First-principles data

With MACE-MPA-0 (machine-learned potential), we obtain for ZnCdMg₂O₄ (space group P3m1) (P3m1 configuration, 30% heteroatomic pairs) an energy relative to the P3m1 order with 40% unlike pairs of 4.462 meV/atom.